Calculated properties

Compound	Symmetry	Functional	Result
monoclinic La2Ag3Al	Cm, no. 8	r2SCAN+SOC	unit cell volume 290.4 Å³; number of atoms in the cell 12
monoclinic Hg3ZnSe2S2	Pm, no. 6	PBEsol	cell volume V (8 atoms) 204.1 Å³
tetragonal Mn5Ni8Cu3Ga4	I4mm, no. 107	PBE	cell volume V (Z = 2) 490.0 Å³
CoAuSn8	C222	LDA	unit cell volume 450.8 Å³; number of formula units Z 2; volume per atom 22.54 Å³